When Br on Se's site in InSiSe3 in P-31m is calculated with hybrid DFT (HSE06) (remark: further charges may be stable), the E(+/0) - E<sub>VBM</sub> is 1.62 eV and the donor ionization energy (+/0) is 0.01 eV.
When an oxygen-site vacancy in Sr<sub>4</sub>AlNbO<sub>8</sub> in P2<sub>1</sub>/c (site multiplicity 4, Wyckoff letter e, coordinates 0.05 0.71 0.87) is calculated with hybrid DFT (HSE06) (remark: further charges may be stable), the E(2+/+) - E<sub>VBM</sub> is 3.36 eV and the E<sub>CBM</sub> - E(2+/+) is 1.25 eV.
We ran r2SCAN with HSE06 band edges on an oxygen-site vacancy in KErO<sub>2</sub> in R-3m (remark: further charges may be stable; 4f levels left out) and found that its E(2+/+) - E<sub>VBM</sub> is 2.56 eV, its E<sub>CBM</sub> - E(2+/+) is 3.08 eV, its E(+/0) - E<sub>VBM</sub> is 4.20 eV and its donor ionization energy (+/0) is 1.44 eV.
When strontium substituting for calcium in alpha-CaH<sub>2</sub> is calculated with hybrid DFT (HSE06), the E(2+/0) - E<sub>VBM</sub> is 0.98 eV and the E<sub>CBM</sub> - E(2+/0) is 3.07 eV.
We ran DD-RSH-CAM on Mg on In's site in InAl3N4 in Cm (remark: further charges may be stable) and found that its acceptor ionization energy (0/-) is 1.01 eV and its E<sub>CBM</sub> - E(0/-) is 3.08 eV.
We ran PBE0 on Al vacancy in θ-Al2O3 in C2/m (remark: v_Al(+2) can rearrange into a lower defect; the host may rearrange around v_Al(+2); the host may rearrange around v_Al(+1)) and found that its E(2+/+) - E<sub>VBM</sub> is 0.46 eV.
We ran hybrid DFT (HSE06) on aluminum substituting for magnesium in Mg<sub>6</sub>CdZnO<sub>8</sub> in P4/mmm (Wyckoff site 1b, x = 0, y = 0, z = 0.5) and found that its E(+/0) - E<sub>VBM</sub> is 2.94 eV and its donor ionization energy (+/0) is 0.02 eV.
We ran hybrid DFT (HSE06) on an arsenic–boron divacancy in cubic BAs in F-43m (remark: v_As–v_B(-1) can rearrange into a lower defect; v_As–v_B can rearrange into a lower defect) and found that its acceptor ionization energy (0/-) is 0.72 eV and its E<sub>CBM</sub> - E(0/-) is 1.10 eV.
When interstitial Mg in amorphous Si2N2O (mean over sites) is calculated with hybrid DFT (HSE06) (remark: this method failed its lab check in oxides; a learned potential made the glass), the E(2+/0) - E<sub>VBM</sub> is 2.63 eV and the E<sub>CBM</sub> - E(2+/0) is 2.05 eV.
When carbon substituting for bismuth in Sr<sub>2</sub>MgBiSb in Cmc2<sub>1</sub> is calculated with r2SCAN+rVV10 with HSE06 band edges (remark: further charges may be stable), the acceptor ionization energy (0/-) is 0.35 eV and the E<sub>CBM</sub> - E(0/-) is 0.83 eV.
We ran hybrid DFT (HSE06) on a cadmium-site vacancy in MgCdTeSe in R3m (remark: further charges may be stable) and found that its E(2+/-) - E<sub>VBM</sub> is 0.23 eV, its E<sub>CBM</sub> - E(2+/-) is 1.60 eV, its E(-/2-) - E<sub>VBM</sub> is 0.87 eV and its E<sub>CBM</sub> - E(-/2-) is 0.96 eV.
When bromine substituting for selenium in La<sub>10</sub>Se<sub>19</sub> in P4<sub>2</sub>/n (Wyckoff position 2a (0.25, 0.25, 0.25)) is calculated with r2SCAN+rVV10 with HSE06 band edges, the E(+/0) - E<sub>VBM</sub> is 1.04 eV and the donor ionization energy (+/0) is 0.01 eV.
When a phosphorus-site vacancy in CdSnAsP in I2<sub>1</sub>2<sub>1</sub>2<sub>1</sub> is calculated with r2SCAN+rVV10 with HSE06 band edges, the acceptor ionization energy (0/-) is 0.36 eV and the E<sub>CBM</sub> - E(0/-) is 0.39 eV.
When interstitial H in BeSnAsP in I212121 is calculated with r2SCAN with HSE06 band edges, the E(+/-) - E<sub>VBM</sub> is 0.91 eV and the E<sub>CBM</sub> - E(+/-) is 0.47 eV.
We ran hybrid DFT (HSE06) on gadolinium substituting for zinc in MgZn<sub>3</sub>S<sub>4</sub> in I-42m (Wyckoff 4d, x = 0, y = 0.5, z = 0.25) (remark: further charges may be stable; 4f levels left out) and found that its E(+/-) - E<sub>VBM</sub> is 3.53 eV and its E<sub>CBM</sub> - E(+/-) is 0.08 eV.
We ran hybrid DFT (HSE06) on sulfur substituting for nitrogen next to scandium substituting for aluminum in AlN and found that its E(+/0) - E<sub>VBM</sub> is 4.88 eV and its donor ionization energy (+/0) is 0.72 eV.